{"compound": "orthorhombic K2AgAs", "space_group": "Cmcm", "system": "mobile electrons", "method": "r2SCAN + SOC", "Seebeck coefficient α for a doping density of 1e+18/cm³ at 300 K [μV/K]": -417, "Seebeck coefficient α for a doping density of 1e+19/cm³ at 300 K [μV/K]": -224, "Seebeck coefficient α for a doping density of 1e+20/cm³ at 300 K [μV/K]": -76, "Seebeck coefficient α for a doping density of 1e+21/cm³ at 300 K [μV/K]": -34}
{"compound": "triclinic ScPSe2S2", "space_group": "P-1", "system": "positive charge carriers (holes)", "method": "HSE06 + SOC", "Seebeck coefficient α for a doping density of 1e+18/cm³ at 300 K [μV/K]": 631, "Seebeck coefficient α for a doping density of 1e+19/cm³ at 300 K [μV/K]": 433, "Seebeck coefficient α for a doping density of 1e+20/cm³ at 300 K [μV/K]": 239, "Seebeck coefficient α for a doping density of 1e+21/cm³ at 300 K [μV/K]": 80}
{"compound": "rhombohedral Ca3MoO6", "space_group": "R-3", "system": "positive charge carriers (holes)", "method": "HSE06 + SOC", "remark": "The holes are so heavy that they may hop rather than move in bands, which the calculation assumes", "Seebeck coefficient α for a doping density of 1e+18/cm³ at 300 K [μV/K]": 774, "Seebeck coefficient α for a doping density of 1e+19/cm³ at 300 K [μV/K]": 575, "Seebeck coefficient α for a doping density of 1e+20/cm³ at 300 K [μV/K]": 377, "Seebeck coefficient α for a doping density of 1e+21/cm³ at 300 K [μV/K]": 176}
{"compound": "monoclinic Zn2Si2As3P", "space_group": "C2", "system": "positive charge carriers (holes)", "method": "HSE06 + SOC", "Seebeck coefficient α for a doping density of 1e+18/cm³ at 300 K [μV/K]": 398, "Seebeck coefficient α for a doping density of 1e+19/cm³ at 300 K [μV/K]": 224, "Seebeck coefficient α for a doping density of 1e+20/cm³ at 300 K [μV/K]": 114, "Seebeck coefficient α for a doping density of 1e+21/cm³ at 300 K [μV/K]": 46}
{"compound": "tetragonal Ba3Tb2O5Cl2", "space_group": "I4/mmm", "system": "positive charge carriers (holes)", "method": "HSE06", "Seebeck coefficient α for a doping density of 1e+18/cm³ at 300 K [μV/K]": 651, "Seebeck coefficient α for a doping density of 1e+19/cm³ at 300 K [μV/K]": 453, "Seebeck coefficient α for a doping density of 1e+20/cm³ at 300 K [μV/K]": 260, "Seebeck coefficient α for a doping density of 1e+21/cm³ at 300 K [μV/K]": 101}
{"compound": "wurtz-stannite Ag2CdGeS4", "system": "positive charge carriers (holes)", "method": "HSE06 + SOC", "Seebeck coefficient α for a doping density of 1e+18/cm³ at 300 K [μV/K]": 505, "Seebeck coefficient α for a doping density of 1e+19/cm³ at 300 K [μV/K]": 311, "Seebeck coefficient α for a doping density of 1e+20/cm³ at 300 K [μV/K]": 148, "Seebeck coefficient α for a doping density of 1e+21/cm³ at 300 K [μV/K]": 62}
{"compound": "orthorhombic CuTaO3", "space_group": "Pnma", "system": "positive charge carriers (holes)", "method": "r2SCAN + SOC", "remark": "The undoped crystal's own electrons and holes change the coefficient by 10 μV/K or more up to 10¹⁸ per cm³ at 600 K and up to 10²⁰ at 900 K, and the second set's often at heavier doping and lower temperature too. Those values, of which some even have their sign reversed, hang on the gap, and on giving electrons and holes the same relaxation time. r2SCAN usually makes a gap too narrow. HSE06 gives these bands a gap of 2.03 eV; The holes are so heavy that they may hop rather than move in bands, which the calculation assumes", "Seebeck coefficient α for a doping density of 1e+18/cm³ at 300 K [μV/K]": 793, "Seebeck coefficient α for a doping density of 1e+19/cm³ at 300 K [μV/K]": 595, "Seebeck coefficient α for a doping density of 1e+20/cm³ at 300 K [μV/K]": 397, "Seebeck coefficient α for a doping density of 1e+21/cm³ at 300 K [μV/K]": 203}
{"compound": "orthorhombic Y2RhSbO7", "space_group": "Imma", "system": "positive charge carriers (holes)", "method": "r2SCAN + SOC", "Seebeck coefficient α for a doping density of 1e+18/cm³ at 300 K [μV/K]": 566, "Seebeck coefficient α for a doping density of 1e+19/cm³ at 300 K [μV/K]": 368, "Seebeck coefficient α for a doping density of 1e+20/cm³ at 300 K [μV/K]": 182, "Seebeck coefficient α for a doping density of 1e+21/cm³ at 300 K [μV/K]": 55}
{"compound": "orthorhombic Ag2GeO3", "space_group": "Cmc21", "system": "mobile electrons", "method": "r2SCAN + SOC", "remark": "The undoped crystal's own electrons and holes change the coefficient by 10 μV/K or more up to 10¹⁸ per cm³ at 300 K, up to 10¹⁹ at 600 K and up to 10¹⁹ at 900 K, and the second set's often at heavier doping and lower temperature too. Those values hang on the gap, and on giving electrons and holes the same relaxation time. r2SCAN usually makes a gap too narrow. HSE06 gives these bands a gap of 1.18 eV", "Seebeck coefficient α for a doping density of 1e+18/cm³ at 300 K [μV/K]": -342, "Seebeck coefficient α for a doping density of 1e+19/cm³ at 300 K [μV/K]": -173, "Seebeck coefficient α for a doping density of 1e+20/cm³ at 300 K [μV/K]": -52}
{"compound": "B-type Sc2O3", "space_group": "C2/m", "system": "electrons", "method": "HSE06 + SOC", "Seebeck coefficient α for a doping density of 1e+18/cm³ at 300 K [μV/K]": -560, "Seebeck coefficient α for a doping density of 1e+19/cm³ at 300 K [μV/K]": -364, "Seebeck coefficient α for a doping density of 1e+20/cm³ at 300 K [μV/K]": -181, "Seebeck coefficient α for a doping density of 1e+21/cm³ at 300 K [μV/K]": -72}
{"compound": "8H-ZnS", "space_group": "P63mc", "system": "mobile electrons", "method": "r2SCAN + SOC", "Seebeck coefficient α for a doping density of 1e+18/cm³ at 300 K [μV/K]": -282}
{"compound": "tetragonal AgCu2PS4", "space_group": "I-42m", "system": "positive charge carriers (holes)", "method": "r2SCAN + SOC", "Seebeck coefficient α for a doping density of 1e+18/cm³ at 300 K [μV/K]": 679, "Seebeck coefficient α for a doping density of 1e+19/cm³ at 300 K [μV/K]": 483, "Seebeck coefficient α for a doping density of 1e+20/cm³ at 300 K [μV/K]": 299, "Seebeck coefficient α for a doping density of 1e+21/cm³ at 300 K [μV/K]": 144}
{"compound": "AsOF3", "space_group": "P1", "system": "electrons", "method": "HSE06 + SOC", "Seebeck coefficient α for a doping density of 1e+18/cm³ at 300 K [μV/K]": -454, "Seebeck coefficient α for a doping density of 1e+19/cm³ at 300 K [μV/K]": -260, "Seebeck coefficient α for a doping density of 1e+20/cm³ at 300 K [μV/K]": -97, "Seebeck coefficient α for a doping density of 1e+21/cm³ at 300 K [μV/K]": -25}
{"compound": "half-Heusler YPdBi", "space_group": "F-43m", "system": "mobile electrons", "method": "HSE06 + SOC", "Seebeck coefficient α for a doping density of 1e+18/cm³ at 300 K [μV/K]": -24, "Seebeck coefficient α for a doping density of 1e+19/cm³ at 300 K [μV/K]": -317, "Seebeck coefficient α for a doping density of 1e+20/cm³ at 300 K [μV/K]": -197, "Seebeck coefficient α for a doping density of 1e+21/cm³ at 300 K [μV/K]": -48}
{"compound": "SrTiO3", "space_group": "P21/m", "system": "holes", "method": "HSE06 + SOC", "Seebeck coefficient α for a doping density of 1e+18/cm³ at 300 K [μV/K]": 702, "Seebeck coefficient α for a doping density of 1e+19/cm³ at 300 K [μV/K]": 504, "Seebeck coefficient α for a doping density of 1e+20/cm³ at 300 K [μV/K]": 308, "Seebeck coefficient α for a doping density of 1e+21/cm³ at 300 K [μV/K]": 130}
{"compound": "Ge2P2S6", "space_group": "Pc", "system": "holes", "method": "HSE06 + SOC", "Seebeck coefficient α for a doping density of 1e+18/cm³ at 300 K [μV/K]": 586, "Seebeck coefficient α for a doping density of 1e+19/cm³ at 300 K [μV/K]": 390, "Seebeck coefficient α for a doping density of 1e+20/cm³ at 300 K [μV/K]": 209, "Seebeck coefficient α for a doping density of 1e+21/cm³ at 300 K [μV/K]": 88}
{"compound": "hexagonal KAs4O6Cl", "space_group": "P6/mmm", "system": "mobile electrons", "method": "r2SCAN + SOC", "Seebeck coefficient α for a doping density of 1e+18/cm³ at 300 K [μV/K]": -588, "Seebeck coefficient α for a doping density of 1e+19/cm³ at 300 K [μV/K]": -391, "Seebeck coefficient α for a doping density of 1e+20/cm³ at 300 K [μV/K]": -206, "Seebeck coefficient α for a doping density of 1e+21/cm³ at 300 K [μV/K]": -84}
{"compound": "LaCuSnSe3", "space_group": "P21/m", "system": "electrons", "method": "r2SCAN + SOC", "remark": "The undoped crystal's own electrons and holes change the coefficient by 10 μV/K or more up to 10¹⁸ per cm³ at 900 K, and the second set's often at heavier doping and lower temperature too. Those values hang on the gap, and on giving electrons and holes the same relaxation time. r2SCAN usually makes a gap too narrow", "Seebeck coefficient α for a doping density of 1e+18/cm³ at 300 K [μV/K]": -497, "Seebeck coefficient α for a doping density of 1e+19/cm³ at 300 K [μV/K]": -300, "Seebeck coefficient α for a doping density of 1e+20/cm³ at 300 K [μV/K]": -123, "Seebeck coefficient α for a doping density of 1e+21/cm³ at 300 K [μV/K]": -31}
{"compound": "Li2NiO2", "space_group": "Immm", "system": "electrons", "method": "r2SCAN+U + SOC", "Seebeck coefficient α for a doping density of 1e+18/cm³ at 300 K [μV/K]": -643, "Seebeck coefficient α for a doping density of 1e+19/cm³ at 300 K [μV/K]": -445, "Seebeck coefficient α for a doping density of 1e+20/cm³ at 300 K [μV/K]": -252, "Seebeck coefficient α for a doping density of 1e+21/cm³ at 300 K [μV/K]": -94}
{"compound": "trigonal BaCaAg2P2", "space_group": "P-3m1", "system": "positive charge carriers (holes)", "method": "r2SCAN + SOC", "remark": "The undoped crystal's own electrons and holes change the coefficient by 10 μV/K or more up to 10¹⁹ per cm³ at 600 K and up to 10¹⁹ at 900 K, and the second set's often at heavier doping and lower temperature too. Those values hang on the gap, and on giving electrons and holes the same relaxation time. r2SCAN usually makes a gap too narrow. HSE06 gives these bands a gap of 0.55 eV", "Seebeck coefficient α for a doping density of 1e+18/cm³ at 300 K [μV/K]": 360, "Seebeck coefficient α for a doping density of 1e+19/cm³ at 300 K [μV/K]": 188, "Seebeck coefficient α for a doping density of 1e+20/cm³ at 300 K [μV/K]": 60}
{"compound": "ferroelectric orthorhombic HfO2", "system": "mobile electrons", "method": "r2SCAN + SOC", "Seebeck coefficient α for a doping density of 1e+18/cm³ at 300 K [μV/K]": -682, "Seebeck coefficient α for a doping density of 1e+19/cm³ at 300 K [μV/K]": -484, "Seebeck coefficient α for a doping density of 1e+20/cm³ at 300 K [μV/K]": -289, "Seebeck coefficient α for a doping density of 1e+21/cm³ at 300 K [μV/K]": -117}
{"compound": "YAl3N4", "space_group": "Cm", "system": "holes", "method": "r2SCAN + SOC", "Seebeck coefficient α for a doping density of 1e+18/cm³ at 300 K [μV/K]": 690, "Seebeck coefficient α for a doping density of 1e+19/cm³ at 300 K [μV/K]": 492, "Seebeck coefficient α for a doping density of 1e+20/cm³ at 300 K [μV/K]": 294, "Seebeck coefficient α for a doping density of 1e+21/cm³ at 300 K [μV/K]": 102}
{"compound": "monoclinic GaSnF5", "space_group": "C2/c", "system": "positive charge carriers (holes)", "method": "HSE06 + SOC", "Seebeck coefficient α for a doping density of 1e+18/cm³ at 300 K [μV/K]": 768, "Seebeck coefficient α for a doping density of 1e+19/cm³ at 300 K [μV/K]": 570, "Seebeck coefficient α for a doping density of 1e+20/cm³ at 300 K [μV/K]": 371, "Seebeck coefficient α for a doping density of 1e+21/cm³ at 300 K [μV/K]": 168}
{"compound": "hexagonal LiN3·H2O", "space_group": "P63/mcm", "system": "positive charge carriers (holes)", "method": "HSE06 + SOC", "Seebeck coefficient α for a doping density of 1e+18/cm³ at 300 K [μV/K]": 591, "Seebeck coefficient α for a doping density of 1e+19/cm³ at 300 K [μV/K]": 394, "Seebeck coefficient α for a doping density of 1e+20/cm³ at 300 K [μV/K]": 202, "Seebeck coefficient α for a doping density of 1e+21/cm³ at 300 K [μV/K]": 49}
{"compound": "rhombohedral Ag6SbAsS6", "space_group": "R3", "system": "positive charge carriers (holes)", "method": "HSE06 + SOC", "Seebeck coefficient α for a doping density of 1e+18/cm³ at 300 K [μV/K]": 419, "Seebeck coefficient α for a doping density of 1e+19/cm³ at 300 K [μV/K]": 227, "Seebeck coefficient α for a doping density of 1e+20/cm³ at 300 K [μV/K]": 76}
{"compound": "trigonal SbB2O4F", "space_group": "P32", "system": "mobile electrons", "method": "HSE06 + SOC", "Seebeck coefficient α for a doping density of 1e+18/cm³ at 300 K [μV/K]": -666, "Seebeck coefficient α for a doping density of 1e+19/cm³ at 300 K [μV/K]": -468, "Seebeck coefficient α for a doping density of 1e+20/cm³ at 300 K [μV/K]": -273, "Seebeck coefficient α for a doping density of 1e+21/cm³ at 300 K [μV/K]": -99}
{"compound": "BiSiF7", "space_group": "P21", "system": "holes", "method": "HSE06 + SOC", "Seebeck coefficient α for a doping density of 1e+18/cm³ at 300 K [μV/K]": 620, "Seebeck coefficient α for a doping density of 1e+19/cm³ at 300 K [μV/K]": 422, "Seebeck coefficient α for a doping density of 1e+20/cm³ at 300 K [μV/K]": 229, "Seebeck coefficient α for a doping density of 1e+21/cm³ at 300 K [μV/K]": 74}
{"compound": "rhombohedral Na2Mg(CO3)2", "space_group": "R-3", "system": "positive charge carriers (holes)", "method": "HSE06 + SOC", "remark": "The holes are so heavy that they may hop rather than move in bands, which the calculation assumes", "Seebeck coefficient α for a doping density of 1e+18/cm³ at 300 K [μV/K]": 820, "Seebeck coefficient α for a doping density of 1e+19/cm³ at 300 K [μV/K]": 621, "Seebeck coefficient α for a doping density of 1e+20/cm³ at 300 K [μV/K]": 423, "Seebeck coefficient α for a doping density of 1e+21/cm³ at 300 K [μV/K]": 223}
{"compound": "orthorhombic TeSO4", "space_group": "Ima2", "system": "mobile electrons", "method": "HSE06 + SOC", "Seebeck coefficient α for a doping density of 1e+18/cm³ at 300 K [μV/K]": -620, "Seebeck coefficient α for a doping density of 1e+19/cm³ at 300 K [μV/K]": -422, "Seebeck coefficient α for a doping density of 1e+20/cm³ at 300 K [μV/K]": -226, "Seebeck coefficient α for a doping density of 1e+21/cm³ at 300 K [μV/K]": -61}
{"compound": "rhombohedral RbPrS2", "space_group": "R-3m", "system": "positive charge carriers (holes)", "method": "HSE06", "Seebeck coefficient α for a doping density of 1e+18/cm³ at 300 K [μV/K]": 567, "Seebeck coefficient α for a doping density of 1e+19/cm³ at 300 K [μV/K]": 370, "Seebeck coefficient α for a doping density of 1e+20/cm³ at 300 K [μV/K]": 184, "Seebeck coefficient α for a doping density of 1e+21/cm³ at 300 K [μV/K]": 65}
{"compound": "tetragonal SrAg2O2", "space_group": "I41/amd", "system": "mobile electrons", "method": "HSE06 + SOC", "Seebeck coefficient α for a doping density of 1e+18/cm³ at 300 K [μV/K]": -510, "Seebeck coefficient α for a doping density of 1e+19/cm³ at 300 K [μV/K]": -313, "Seebeck coefficient α for a doping density of 1e+20/cm³ at 300 K [μV/K]": -130, "Seebeck coefficient α for a doping density of 1e+21/cm³ at 300 K [μV/K]": -30}
{"compound": "AgAu3S2", "space_group": "R-3m", "system": "holes", "method": "r2SCAN + SOC", "Seebeck coefficient α for a doping density of 1e+18/cm³ at 300 K [μV/K]": 444, "Seebeck coefficient α for a doping density of 1e+19/cm³ at 300 K [μV/K]": 264, "Seebeck coefficient α for a doping density of 1e+20/cm³ at 300 K [μV/K]": 153, "Seebeck coefficient α for a doping density of 1e+21/cm³ at 300 K [μV/K]": 103}